Calculated properties

At the DFT (PBEsol) level, MnAu2Al (Fm-3m) shows a unit-cell volume of 251.7 Å³ and a number of formula units Z of 4.
At the r2SCAN meta-GGA level, Cs2KRbTe2 (P-4m2) shows a unit cell volume of 330.0 Å³ and a number of formula units Z of 1.
According to DFT (PBEsol), AgAu2I4 (C2) has a volume of the unit cell (Z = 2) of 465.1 Å³.
According to r2SCAN meta-GGA, LiHfRhGe (F-43m) has a cell volume of 238.6 Å³, a number of atoms in the cell of 16 and a volume per atom of 14.91 Å³.
At the DFT (PBEsol) level, Y6WO12 (R-3) shows a unit cell volume (hexagonal axes, 57 atoms) of 756.2 Å³ and a volume per atom of 13.27 Å³.
At the MACE-MPA-0+D3(BJ) (machine-learned potential) level, SrCd5O6 (C2/m) shows a unit cell volume (Z = 2) of 331.1 Å³.
At the DFT (PBEsol) level, Pt2Si3 (P-3m1) shows a unit-cell volume of 79.00 Å³, a number of atoms in the cell of 5 and a volume per atom of 15.80 Å³.
According to revPBE, SnSiS4 (I-4) has a unit cell volume of 340.7 Å³ and a number of atoms in the cell of 12.